DFT results

C5FeO5 (space group C2/c); r²SCAN+D3(BJ); distance from carbon to the closest atom in its first coordination shell 1.140 angstrom; maximum distance from C to its first-shell neighbors 1.145 angstrom